DFT results

r2SCAN meta-GGA gives BaPdAl3 (Cmcm) a Fermi-level density of states of 0.37 per eV per atom.
r2SCAN meta-GGA predicts that Cu2ZnSnSe3S (Cm) has an average partial charge on copper by Bader partitioning of 0.45 e, an average partial charge on zinc by Bader partitioning of 0.84 e, an average partial charge on tin by Bader partitioning of 1.29 e, an average partial charge on selenium by Bader partitioning of -0.72 e and an average partial charge on sulfur by Bader partitioning of -0.88 e.
r2SCAN shifted to the HSE06 gap predicts that monoclinic Cu2SiS3 (Cc) has a refractive index n for 589 nm light polarised nearly normal to the b–c plane of 2.85, a refractive index for 589 nm light polarised parallel to the b-axis of 2.89 and a refractive index at 589 nm at 6° to the c axis of 2.97.
r2SCAN meta-GGA predicts that Ti2Pd9Cu (P4/mmm) has a Cu quadrupolar coupling constant CQ (absolute value) of 4.49 MHz and a highest ν_NQR(Cu) of 2.25 MHz.
DFT-LDA predicts that MgIn2HfN4 (P2/m) (remark: doubtful: it includes the strain energy of another functional's geometry) has an enthalpy of formation of -0.83 eV atom⁻¹.
r2SCAN meta-GGA gives Ca5Ag2Sb (I4/mcm) a volume per atom of 29.8 Å³/atom.
r2SCAN meta-GGA gives Ta3RuB7 (Cmcm) a PDOS(EF) of tantalum 5d orbitals per eV per atom of Ta of 0.38, a PDOS(EF) of ruthenium 4d orbitals per eV per atom of Ru of 0.40 and a PDOS(EF) of boron 2p orbitals per eV per atom of B of 0.086.
r2SCAN meta-GGA gives CePd2Ga3 (P6/mmm) a number of electrons in occupied 5d states per Ce atom of 2.1, a cerium 5d band centre (filled states only, Fermi level at zero) of -2.41 eV, a number of electrons in occupied 4f states per Ce atom of 1.1, a cerium 4f band centre (filled states only, Fermi level at zero) of -0.39 eV, a number of electrons in occupied 4d states per Pd atom of 9.2 and a palladium 4d band centre (filled states only, Fermi level at zero) of -3.50 eV.
r2SCAN meta-GGA gives YPt2Sn (P2_1/m) a number of electrons in occupied 4d states per Y atom of 2.0, an yttrium 4d band centre (filled states only, Fermi level at zero) of -2.76 eV, a number of electrons in occupied 5d states per Pt atom of 9.0, a platinum 5d band centre (filled states only, Fermi level at zero) of -3.36 eV, a number of electrons in occupied 5s states per Sn atom of 1.4 and a tin 5s band centre (filled states only, Fermi level at zero) of -7.73 eV.
r2SCAN+U gives K2AgPuCl8 (P-1) an E above hull of 53 meV/atom and a ρ_calc of 3.13 g/cm3.
r2SCAN meta-GGA gives the (100) surface of NdNi4Cd (F-43m) (ending in 2 Ni over Nd) a vacuum work function of 4.13 eV.
HSE06 hybrid DFT predicts that LaTeBr (Pnma) has a computed bandgap energy of 2.99 eV.